First-principles data

Within r2SCAN+rVV10, FrCuPuSe3 (Cmcm) is found to have a distance to the next valence band of its spin of 0.15 eV.

Rb2MnGeTe4 (I-42m, #121) was studied in r2SCAN+rVV10, where its distance to the next valence band of its spin equals 0.00 eV.

Within r²SCAN, Sm3NiAlS7 (P63) is found to have a distance to the next valence band of its spin of 0.00 eV.

RbNiI3 (P6_3/mmc, #194) was studied in r2SCAN+U+rVV10, where its distance to the next valence band of its spin equals 0.06 eV.

Rb2ScPuTe4 (P2/m) was studied in r2SCAN+rVV10, where its distance to the next valence band of its spin equals 0.18 eV.

BaSnRuO6 (P-31c) was studied in r²SCAN, where its distance to the next valence band of its spin equals 0.00 eV.

Within r2SCAN+U+rVV10, CsFePuCl6 (C2, #5) is found to have a distance to the next valence band of its spin of 0.16 eV and a distance to the valence top of the other spin of 1.95 eV.

Within r²SCAN, Ac2PuH8 (Immm, #71) is found to have a distance to the next valence band of its spin of 0.03 eV.

Sr3LaV2O8 (Amm2) was studied in r2SCAN+U, where its distance to the next valence band of its spin equals 0.01 eV.

Within r2SCAN+rVV10, NaAuUSe3 (Cmcm) is found to have a distance to the next valence band of its spin of 0.04 eV.

BaTm2NiO5 (Immm) was studied in r2SCAN+U, where its distance to the next valence band of its spin equals 0.43 eV.

Within r2SCAN+U, FeSb(P2O7)2 (Pna2_1, #33) is found to have a distance to the next valence band of its spin of 0.00 eV.

Within r2SCAN+U, TaV2O6 (P1, #1) is found to have a distance to the next valence band of its spin of 0.01 eV.

Tl2MgCoF6 (Fm-3m, #225) was studied in r2SCAN+U, where its distance to the next valence band of its spin equals 0.00 eV.

Within r2SCAN+rVV10, CsIn2PuI6 (P1) is found to have a distance to the next valence band of its spin of 0.13 eV.

CsAgVBr6 (C2, #5) was studied in r2SCAN+U+rVV10, where its distance to the next valence band of its spin equals 0.05 eV.

Within r²SCAN, CaFe2O4-type BaGd2O4 is found to have a distance to the next valence band of its spin of 0.00 eV.

Within r²SCAN, K2TcO4 (C2/m, #12) is found to have a distance to the next valence band of its spin of 0.02 eV.

PbGdAgS3 (C2/m, #12) was studied in r²SCAN, where its distance to the next valence band of its spin equals 0.19 eV.

Cs2LiHg3F12 (R-3, #148) was studied in r²SCAN, where its distance to the next valence band of its spin equals 0.00 eV.

Within r²SCAN, Cm4VO4Se4 (C2/m, #12) is found to have a distance to the next valence band of its spin of 0.00 eV.

Within r2SCAN+U, RbBe2CrF8 (R-3) is found to have a distance to the next valence band of its spin of 0.07 eV and a distance to the valence top of the other spin of 1.23 eV.

Within r2SCAN+rVV10, CsGdCdS3 (Cmcm, #63) is found to have a distance to the next valence band of its spin of 0.00 eV.

Ba3GdRu2O9 (P63/mmc) was studied in r²SCAN, where its distance to the next valence band of its spin equals 0.00 eV.